BaGeAs$_2$O$_8$ (space group C2/m, no. 12), biaxial ε$_∥$ = -0.8%, (001) plane by PET-OMAD-S+D3(BJ) (machine-learned potential) -> energy relative to the unstrained cell 0.979 meV/atom, mean in-plane stress, positive in tension -1.460 GPa
PtF$_4$ (space group I4$_1$md, no. 109), +1.5% uniaxial deformation along [110], cell otherwise fixed by PET-OMAD-S (machine-learned potential) -> energy relative to the unstrained cell 0.499 meV/atom, uniaxial stress, positive in tension 1.196 GPa
Cr3Si-type Ti$_3$Pt, +2% biaxial (111) strain at constant perpendicular cell length by PET-OMAD-S (machine-learned potential) -> energy relative to the unstrained cell 12.85 meV/atom, mean in-plane stress, positive in tension 6.410 GPa
NiAs-type AlAs (space group P63/mmc), -2.4% biaxial strain in the (0001) plane by GFN1-xTB (tight binding) (remark: doubtful: it relaxed to a cell whose proportions differ from the given one's by over 8%) -> energy relative to the unstrained cell 9.522 meV/atom, mean in-plane stress, positive in tension -3.570 GPa
InAl$_2$BN$_4$ (space group P$\bar{4}$2m, no. 111), biaxial ε$_∥$ = +2%, (001) plane by PBEsol -> energy relative to the unstrained cell 7.630 meV/atom, mean in-plane stress, positive in tension 6.000 GPa
wolframite-type GaTaO$_4$ (space group P2/c, no. 13), -0.5% [100] uniaxial strain by PBEsol -> energy relative to the unstrained cell 0.159 meV/atom, uniaxial stress, positive in tension -0.927 GPa
CaYIr$_4$ (space group F$\bar{4}$3m, no. 216), +3% biaxial (001) strain at constant perpendicular cell length by PET-OMat-S (machine-learned potential) -> energy relative to the unstrained cell 36.63 meV/atom, mean in-plane stress, positive in tension 9.858 GPa
Cs2UO2Cl4 (space group C2/m), +1.5% biaxial strain in the (010) plane by PET-OMat-S+D3(BJ) (machine-learned potential) -> energy relative to the unstrained cell 1.011 meV/atom, mean in-plane stress, positive in tension 0.372 GPa
Y$_8$Pd (space group P$\bar{6}$2m, no. 189), biaxial ε$_∥$ = -1.6%, (0001) plane by MEAM (force field) -> energy relative to the unstrained cell 4.113 meV/atom, mean in-plane stress, positive in tension -1.333 GPa
SnO$_2$ (space group Pbca, no. 61), biaxial ε$_∥$ = +1%, (001) plane by PBEsol -> energy relative to the unstrained cell 2.450 meV/atom, mean in-plane stress, positive in tension 3.452 GPa
Ga2BP3 (space group Cmc21), +0.75% uniaxial strain along [010] by PBEsol -> energy relative to the unstrained cell 0.569 meV/atom, uniaxial stress, positive in tension 1.450 GPa
tetragonal perovskite PbTiO$_3$, -1.2% [100] uniaxial strain by SevenNet-0 (machine-learned potential) -> energy relative to the unstrained cell 0.676 meV/atom, uniaxial stress, positive in tension -1.246 GPa
Hf$_2$Nb$_2$B$_3$ (space group C2/m, no. 12), biaxial ε$_∥$ = -1%, (001) plane by PET-OMAD-S (machine-learned potential) -> energy relative to the unstrained cell 2.959 meV/atom, mean in-plane stress, positive in tension -3.285 GPa
Ni3AgN (space group Pm-3m), +1.5% (001) biaxial strain by PET-OMat-S (machine-learned potential) -> energy relative to the unstrained cell 4.465 meV/atom, mean in-plane stress, positive in tension 4.127 GPa
YZnAl (space group P6$_3$/mmc, no. 194), biaxial ε$_∥$ = -1.2%, (0001) plane by SG4 -> energy relative to the unstrained cell 2.443 meV/atom, mean in-plane stress, positive in tension -1.905 GPa
Pt$_2$Si$_3$ (space group P6$_3$/mmc, no. 194), biaxial ε$_∥$ = +3%, (10$\bar{1}$0) plane by r2SCAN (remark: doubtful) -> energy relative to the unstrained cell 23.13 meV/atom
W (space group Pm$\bar{3}$n, no. 223), +2.4% biaxial (110) strain at constant perpendicular cell length by MACE-MPA-0 (machine-learned potential) -> energy relative to the unstrained cell 32.55 meV/atom, mean in-plane stress, positive in tension 12.52 GPa
MoPd$_8$ (space group I4/mmm, no. 139), biaxial ε$_∥$ = -1.5%, (001) plane by PBEsol -> energy relative to the unstrained cell 4.808 meV/atom, mean in-plane stress, positive in tension -3.732 GPa
AgSnGaF$_6$ (space group P3, no. 143), biaxial ε$_∥$ = +3%, (0001) plane by r2SCAN -> energy relative to the unstrained cell 7.649 meV/atom, mean in-plane stress, positive in tension 2.884 GPa
Al$_5$Sb$_3$Te$_3$ (space group Pmm2, no. 25), biaxial ε$_∥$ = +1%, (001) plane by r2SCAN -> energy relative to the unstrained cell 1.361 meV/atom, mean in-plane stress, positive in tension 0.692 GPa
rutile GeO$_2$, +2.4% uniaxial deformation along [110], cell otherwise fixed by r2SCAN -> energy relative to the unstrained cell 7.661 meV/atom, uniaxial stress, positive in tension 11.21 GPa
Cd5Hg2S6Se (space group Imm2), +2% uniaxial strain along [100], other dimensions held by Stillinger-Weber (force field) -> energy relative to the unstrained cell 3.384 meV/atom, uniaxial stress, positive in tension 2.113 GPa
PdIn$_2$Br$_4$Cl$_2$ (space group I4/mmm, no. 139), -0.5% [001] uniaxial strain by r2SCAN -> energy relative to the unstrained cell 0.050 meV/atom, uniaxial stress, positive in tension -0.066 GPa
gamma-TeO$_2$, +4.5% [010]/[001] shear strain by N12 -> energy relative to the unstrained cell 4.225 meV/atom, shear stress 1.898 GPa
Ti8SnGeN4O2 (space group Imm2), -2.4% biaxial strain in the (001) plane by PET-MAD-S 1.6 (machine-learned potential) -> energy relative to the unstrained cell 13.26 meV/atom, mean in-plane stress, positive in tension -7.986 GPa
Ag$_{13}$In$_3$ (space group Amm2, no. 38), +1% [100] uniaxial strain by MACE-MPA-0 (machine-learned potential) -> energy relative to the unstrained cell 0.180 meV/atom, uniaxial stress, positive in tension 0.316 GPa
Mo2Cr3C2 (space group C2/m), +2.4% uniaxial strain along [100] by HSE06 -> energy relative to the unstrained cell 5.944 meV/atom, uniaxial stress, positive in tension 8.153 GPa
β-MoB, +1.6% [010] uniaxial strain by r2SCAN -> energy relative to the unstrained cell 3.370 meV/atom, uniaxial stress, positive in tension 6.284 GPa
Fe$_3$Pt$_{12}$Al (space group P4/mmm, no. 123), biaxial ε$_∥$ = +1.5%, (001) plane by EAM (force field) -> energy relative to the unstrained cell 4.638 meV/atom, mean in-plane stress, positive in tension 3.415 GPa
BeCdSn$_2$SbAs$_3$ (space group Cm, no. 8), biaxial ε$_∥$ = -2.4%, (001) plane by r2SCAN -> energy relative to the unstrained cell 8.709 meV/atom, mean in-plane stress, positive in tension -2.257 GPa
MgHgO2 (space group R-3m), -1% uniaxial strain along [1-100] by SCAN+rVV10 -> energy relative to the unstrained cell 0.644 meV/atom, uniaxial stress, positive in tension -1.387 GPa
NaLiZnS$_2$ (space group P3m1, no. 156), biaxial ε$_∥$ = +0.75%, (0001) plane by PET-OMat-S (machine-learned potential) -> energy relative to the unstrained cell 0.704 meV/atom, mean in-plane stress, positive in tension 0.793 GPa